tetragonal VTaAg6Se8 in P-4m2, #115 by r²SCAN+rVV10 => unit cell volume (Z = 1) 458.1 Å³
monoclinic Ag6CuPd2 in C2/m, #12 by r2SCAN meta-GGA => volume of the conventional unit cell 289.3 Å³, number of formula units Z 2, volume per atom 16.07 Å³
orthorhombic Ni4Hf2ScSi4 in Immm, #71 by r2SCAN meta-GGA => unit cell volume (Z = 2) 307.6 Å³
triclinic C8H12FN7O3 in P-1, #2 by r²SCAN+rVV10 => unit cell volume (62 atoms) 533.2 Å³
K4RaU3O12 in R-3m by r2SCAN meta-GGA => unit-cell volume (hexagonal axes) 1027 Å³, number of atoms in the cell 60, volume per atom 17.12 Å³
trigonal Bi2Mg2Ca in P-3m1, #164 by SevenNet-l3i5 (machine-learned potential) => unit cell volume 154.1 Å³, number of atoms in the cell 5
InGa3P3Sb in Pm by HSE06 hybrid DFT => unit cell volume 189.0 Å³, number of formula units Z 1
cubic TiHfYKO6 in F-43m, #216 by GGA-PBEsol => unit cell volume (40 atoms) 496.9 Å³
orthorhombic Pa2SrN4 in Cmcm, #63 by r2SCAN meta-GGA => unit-cell volume 454.4 Å³, number of atoms in the cell 28
orthorhombic ZnCu2Pt6 in Fmmm, #69 by r2SCAN meta-GGA => unit-cell volume 511.8 Å³, number of formula units Z 4
orthorhombic Sn4S3Se in Pmmm, #47 by GGA-PBEsol => unit-cell volume 193.9 Å³, number of formula units Z 1
orthorhombic Ga3InAs4 in Pmm2, #25 by GGA-PBEsol => cell volume (8 atoms) 191.8 Å³, volume per atom 23.97 Å³
monoclinic Al8MoCr in C2/m, #12 by PET-OMat-S (machine-learned potential) => cell volume V 300.6 Å³, number of formula units Z 2
monoclinic Ga2STe2 in Cc, #9 by PET-OMat-S (machine-learned potential) => unit cell volume (Z = 4) 606.0 Å³
anti-Ruddlesden-Popper Sr4Sb2O in I4/mmm, #139 by GGA-PBEsol => volume of the unit cell 417.3 Å³, number of atoms in the cell 14
tetragonal MoZrO4 in I4_1/amd, #141 by r²SCAN+U => volume of the unit cell 252.7 Å³, number of formula units Z 4
ThCr2Si2-type SrPd2Sb2 in I4/mmm by r2SCAN meta-GGA => cell volume 237.9 Å³, number of formula units Z 2
rhombohedral KNbO3 in R3m by r²SCAN+rVV10 => unit cell volume (hexagonal axes) 193.0 Å³, number of atoms in the cell 15, volume per atom 12.87 Å³
monoclinic Mn2Sr5O9 in C2/m, #12 by r²SCAN+U => unit cell volume 430.7 Å³, number of atoms in the cell 32
tetragonal InNaTe2 in I4/mcm, #140 by LAK => cell volume (Z = 4) 544.8 Å³
monoclinic MoMgSe4 in P2/c, #13 by r2SCAN meta-GGA => unit-cell volume 282.9 Å³, number of atoms in the cell 12
rock-salt TaC in Fm-3m by DFT-LDA => unit-cell volume (8 atoms) 85.98 Å³, volume per atom 10.75 Å³
TaAl5 in P4/mmm by r²SCAN+SOC => volume of the conventional unit cell 97.00 Å³, number of atoms in the cell 6
monoclinic CdPb5S6 in C2/m, #12 by GGA-PBEsol => unit cell volume 593.1 Å³, number of atoms in the cell 24, volume per atom 24.71 Å³
orthorhombic Sr2LiNH2 in Pnma, #62 by r2SCAN meta-GGA => unit cell volume 402.0 Å³, number of formula units Z 4, volume per atom 16.75 Å³
orthorhombic Al4CuW in Cmme, #67 by PET-MAD-S 1.6 (machine-learned potential) => unit cell volume 386.6 Å³, number of formula units Z 4
cubic BiSnIn in F-43m, #216 by MS-B86bl => unit-cell volume 401.0 Å³, number of formula units Z 4
tetragonal W6MoTa in P4/mmm, #123 by mBEEF => cell volume 124.7 Å³, number of formula units Z 1
orthorhombic CuY2NaS4 in Cmcm, #63 by GGA-PBEsol => conventional cell volume 668.5 Å³, number of formula units Z 4
monoclinic RhNaAs in P2_1/c, #14 by r2SCAN meta-GGA => unit-cell volume 223.4 Å³, number of atoms in the cell 12
rock-salt lead sulphide by DFT-LDA => cell volume (8 atoms) 196.0 Å³, volume per atom 24.50 Å³
Ca5Ge3O11 in P-1 by r²SCANh => unit cell volume (Z = 2) 516.4 Å³